Compound & Space group & Functional & Result \\
\hline
Hf$_{2}$C & Fd-3m & DFT (r2SCAN) & permittivity at 633 nm (ε1) -0.86; permittivity at 633 nm (ε2) 16 \\
TiCrAl6 & P4/mmm & DFT (r2SCAN) & permittivity at 633 nm (ε1) 3.4; permittivity at 633 nm (ε2) 28 \\
Sr$_{2}$P & R-3m & r2SCAN+rVV10 & permittivity at 633 nm (ε1) 5.5; permittivity at 633 nm (ε2) 2.6 \\
Nb$_{2}$Co$_{6}$B & Fm-3m & DFT (r2SCAN) & permittivity at 633 nm (ε1) 13; permittivity at 633 nm (ε2) 42 \\
ZrTi$_{2}$ & Cmcm & DFT (r2SCAN) & permittivity at 633 nm (ε1) -2.6; permittivity at 633 nm (ε2) 30 \\
Mg$_{6}$HgPb$_{2}$ & P-62m & DFT (r2SCAN) & permittivity at 633 nm (ε1) -9.5; permittivity at 633 nm (ε2) 51 \\
Sc$_{2}$InN & Cmcm & DFT (r2SCAN) & permittivity at 633 nm (ε1) 4.7; permittivity at 633 nm (ε2) 14 \\
ordered Ba$_{0.5}$Ca$_{0.5}$ZnSi & P-3m1 & DFT (r2SCAN) & permittivity at 633 nm (ε1) 6.2; permittivity at 633 nm (ε2) 16 \\
Ca2RhPd3Sn4 & P-4m2 & DFT (r2SCAN) & permittivity at 633 nm (ε1) -11; permittivity at 633 nm (ε2) 13 \\
La2Sn3 & P4/mbm & DFT (r2SCAN) & permittivity at 633 nm (ε1) -0.64; permittivity at 633 nm (ε2) 20 \\
CaCuZn & Pnma & DFT (r2SCAN) & permittivity at 633 nm (ε1) -11; permittivity at 633 nm (ε2) 17 \\
Rh$_{5}$PdGa$_{6}$ & Immm & DFT (r2SCAN) & permittivity at 633 nm (ε1) 0.88; permittivity at 633 nm (ε2) 12 \\
Rh$_{5}$Ir & Cmmm & DFT (r2SCAN) & permittivity at 633 nm (ε1) -38; permittivity at 633 nm (ε2) 36 \\
ZrNi$_{4}$P$_{2}$ & P4$_{2}$/mnm & DFT (r2SCAN) & permittivity at 633 nm (ε2) 12 \\
LaRu$_{3}$Ga$_{2}$ & P6/mmm & DFT (r2SCAN) & permittivity at 633 nm (ε1) -7.0; permittivity at 633 nm (ε2) 16 \\
Y$_{5}$ZrSb$_{6}$ & C2/m & r2SCAN+rVV10 & permittivity at 633 nm (ε1) 9.0; permittivity at 633 nm (ε2) 14 \\